Computed values

## CaTiSe₂ (C2/m, monoclinic)
DFT-r2SCAN results
heat of formation: -1.73 eV/atom

## C₁₄H₂₀Br₃IN₂ (C2/c, monoclinic)
r²SCAN+rVV10 results
heat of formation: -0.17 eV/atom

## MgRhIrAl (F4̄3m, cubic)
DFT-r2SCAN results
heat of formation: -0.83 eV/atom

## Ti₂Co₃Ga (R3̄m, rhombohedral)
MACE-MPA-0 (machine-learned potential) results
heat of formation: -0.38 eV/atom